Simulation summary

Formula	Symmetry	Method	Instantaneous local moment (DFT+DMFT) [μ_B]	Long-time local moment from DMFT [μ_B]	Band gap of the paramagnetic state from DMFT [eV]
BiNi4O8	R-3m	r2SCAN+DMFT at 600 K, paramagnetic	1.82	1.75	0.0